DFT results

formula, case, functional, hole deformation potential Ξ_h [eV]
rock-salt BaSe, "temperature: 300, bands: hse06, carriers: holes, doping: 19", "strained cells' levels (r2SCAN, without spin-orbit coupling)", 2.2